First-principles data

| Compound | Space group | Functional | Result |
|---|---|---|---|
| monoclinic ZnAl₂Te₂Se₂ | C2, monoclinic | r2SCAN+rVV10 | mean on-site interatomic force constant (IFC) for Zn 85 N/m; mean on-site interatomic force constant (IFC) for Al 155 N/m; mean on-site interatomic force constant (IFC) for Te 126 N/m; mean on-site interatomic force constant (IFC) for Se 125 N/m |
| tetragonal Pt₅InSi | P4/mmm, tetragonal | r2SCAN | mean on-site interatomic force constant (IFC) for Pt 163 N/m; mean on-site interatomic force constant (IFC) for In 129 N/m; mean on-site interatomic force constant (IFC) for Si 190 N/m |
| monoclinic SrVO(PO₄) | C2/c, monoclinic | r2SCAN+U | mean on-site interatomic force constant (IFC) for Sr 129 N/m; mean on-site interatomic force constant (IFC) for V 302 N/m; mean on-site interatomic force constant (IFC) for P 969 N/m; mean on-site interatomic force constant (IFC) for O 295 N/m |
| monoclinic Na₃Sc(BO₃)₂ | P2₁/c, monoclinic | r2SCAN | mean on-site interatomic force constant (IFC) for Na 51 N/m; mean on-site interatomic force constant (IFC) for Sc 285 N/m; mean on-site interatomic force constant (IFC) for B 617 N/m; mean on-site interatomic force constant (IFC) for O 308 N/m |